Calculated properties

compound  space group  theory  formation energy [eV/atom]
In₅As₄Sb  No. 44  PET-OMAD-S (machine-learned potential)  -0.16